| Formula | Symmetry | System | Theory | Remark | Result |
|---|---|---|---|---|---|
| Y2Al3Ge | Pmm2, orthorhombic | - | DFT (r2SCAN) | - | plasma frequency 3.64 eV; rms Fermi velocity 5.54 ×10⁵ m/s; resistivity times mean free path 22.0 ×10⁻¹⁶ Ω m²; lowest plasma frequency 3.01 eV; highest plasma frequency 3.99 eV; resistivity times mean free path along best axis 18.9 ×10⁻¹⁶ Ω m² |
| MoZn3 | P4/mmm, tetragonal | - | r²SCAN+SOC | - | volume 14.3 Å³ per atom |
| TaNiPt6 | Fmmm, orthorhombic | - | DFT (r2SCAN) | - | largest spin moment within a sphere 0.74 μB |
| VGeO4 | I-4 | - | PET-OMat-S (machine-learned potential) | - | volume 19.2 Å³ per atom |
| CuCr4VS8 | F-43m, cubic | start: r²SCAN | spin-polarised G0W0@r²SCAN | - | margin from the conduction edge up to the lowest empty d level by G0W0 from r2SCAN 0.00 eV |
| Y3CuGeS7 | P63, hexagonal | vacancy on the Y sublattice | r²SCAN with HSE06 band edges | - | emission width at 300 K (electron capture at charge -2) 0.34 eV |
| C14H10O6S | P21/m, monoclinic | - | r²SCAN+rVV10 | - | field gradient Vzz (S) 0.83 ×10²¹ V/m²; field gradient's asymmetry (S) 0.94; quadrupole coupling size (S) 1.40 MHz; highest NQR line (S) 0.794 MHz |
| (131) La2Pd4Zn5 surface | Fmmm, orthorhombic | - | RPBE | - | work function 3.41 eV |
| hexagonal GaN(11-20) on 4H SiC(11-20), lattice match 2 | - | - | r²SCAN+rVV10 | - | work of separation 4.73 J/m²; shortest distance across 1.79 Å; interface dipole -1.05 eV |
| Ca6PN2I3 | C2/m, monoclinic | - | r²SCAN+rVV10 | - | energy above hull 23 meV/atom; cohesive energy 4.04 eV/atom; density 3.83 g/cm³; formation energy with spin-orbit coupling -1.469 eV/atom |
| MgV5O12 | P1, triclinic | - | r²SCAN+U | - | Curie Weiss temperature 125 K |
| GeSi2O6 | C2/c, monoclinic | - | DFT (r2SCAN) | - | bulk over shear modulus 0.98; longitudinal sound speed 4.45 km/s; transverse sound speed 2.93 km/s; mean sound speed 3.20 km/s; Debye temperature 396 K; minimum lattice thermal conductivity 0.99 W/(m K) |
| IrAsTe | P213, cubic | - | r²SCAN+rVV10 | - | net moment 0.00 μB per atom |
| Bi3Ni2CoO8 | Pmc21, orthorhombic | - | r²SCAN+U | - | computed least direct gap 1.45 eV |
| beta-Ga2O3 | C2/m | C on O's site next to S on O's site | DFT (r2SCAN) | C_O–S_O(+4) may not be converged; the host may rearrange around C_O–S_O(+4) | binding energy (positive if they attract) (C_O(+4) + S_O(0) → C_O–S_O(+4)) -0.71 eV |
| CuGa2 | Fm-3m, cubic | - | DFT (r2SCAN) | - | states at the Fermi level per eV per atom of its element (Cu 3d) 0.089; states at the Fermi level per eV per atom of its element (Ga 4s) 0.082; states at the Fermi level per eV per atom of its element (Ga 4p) 0.28 |
| RbBa4F10 | I4/mmm, tetragonal | - | DFT (r2SCAN) | - | Curie Weiss temperature 170 K |
| Ba4Cu3Zn | Pmm2, orthorhombic | - | DFT (r2SCAN) | - | energy of formation -0.03 eV per atom |
| Ag13Al2 | P-1, triclinic | - | DFT (r2SCAN) | - | field gradient Vzz (Al) -0.37 ×10²¹ V/m²; field gradient's asymmetry (Al) 0.68; quadrupole coupling size (Al) 1.31 MHz; highest NQR line (Al) 0.366 MHz |
| a-ZnO-SnO2-Ga2O3-Al2O3 (molar ratio 62.5:23.9:7.4:6.2) | - | - | r²SCAN with HSE06's shift | a learned potential made the glass | refractive index at 633 nm 1.972 |
| ScZrCo2Al | Imm2, orthorhombic | - | DFT (r2SCAN) | - | bulk modulus 128 GPa |
| NbTe2 | P63/mmc, hexagonal | - | r²SCAN+rVV10 | - | elastic constant (C11) 105 GPa; elastic constant (C12) 27.6 GPa; elastic constant (C13) 11.5 GPa; elastic constant (C33) 26.3 GPa; elastic constant (C44) 14.8 GPa |
| LaCuAu4Ga2 | R-3m, rhombohedral | - | DFT (r2SCAN) | - | quadrupole coupling size (Cu) 7.70 MHz; highest NQR line (Cu) 3.85 MHz; field gradient Vzz (Ga) 2.74 ×10²¹ V/m²; field gradient's asymmetry (Ga) 0.00; quadrupole coupling size (Ga) 11.3 MHz; highest NQR line (Ga) 5.67 MHz |
| TbRuGe | Pnma, orthorhombic | - | DFT (r2SCAN) | - | electrons per atom (filled shells, Tb 5d) 2.2; band centre from the Fermi level (filled shells, Tb 5d) -2.27 eV; electrons per atom (filled shells, Ru 4d) 7.5; band centre from the Fermi level (filled shells, Ru 4d) -2.02 eV; electrons per atom (filled shells, Ge 4s) 1.3; band centre from the Fermi level (filled shells, Ge 4s) -9.03 eV |